Calculated properties

| Formula | Symmetry | Method | 450 nm reflectance [%] | 550 nm reflectance [%] | 633 nm reflectance [%] | 650 nm reflectance [%] |
|---|---|---|---|---|---|---|
| cubic Ca5Pd6Sn6 intermetallic | Im-3m | DFT (r2SCAN) | 38 | 52 | 54 | 52 |
| orthorhombic BaNi2In intermetallic | Pmma | DFT (r2SCAN) | 52 | 53 | 53 | 53 |
| HfCu5Al7 | Imm2 | DFT (r2SCAN) | 61 | 61 | 60 | 60 |
| orthorhombic HfZrZn2In intermetallic | Amm2 | DFT (r2SCAN) | 51 | 51 | 52 | 52 |
| ScRuP | Pnma | DFT (r2SCAN) | 47 | 45 | 48 | 48 |
| trigonal Sr3YFe2O9 (strontium yttrium iron oxide) | P-3m1 | r2SCAN+U | 22 | 15 | 16 | 17 |
| Pt9InSb2 | P4/mmm | DFT (r2SCAN) | 59 | 62 | 60 | 59 |
| orthorhombic Rh5Pt3 intermetallic | Cmmm | DFT (r2SCAN) | 77 | 80 | 81 | 81 |
| tetragonal FeCo3 intermetallic | P4/mmm | DFT (r2SCAN) | 56 | 62 | 64 | 64 |
| tetragonal ordered CaZn2In0.5Al1.5 | P-4m2 | DFT (r2SCAN) | 55 | 59 | 52 | 50 |
| tetragonal ScPd6Zn intermetallic | P4/mmm | DFT (r2SCAN) | 59 | 57 | 52 | 51 |
| monoclinic La4Ni2In3 intermetallic | P2/m | DFT (r2SCAN) | 52 | 56 | 56 | 56 |
| Cu6Au5Ga | Cmmm | DFT (r2SCAN) | 51 | 64 | 80 | 83 |
| cubic iron distannide | Fm-3m | DFT (r2SCAN) | 62 | 57 | 57 | 57 |
| orthorhombic Ga5Bi intermetallic | Cmmm | DFT (r2SCAN) | 82 | 82 | 86 | 86 |
| orthorhombic LaRu2SiC | Cmcm | DFT (r2SCAN) | 48 | 47 | 50 | 51 |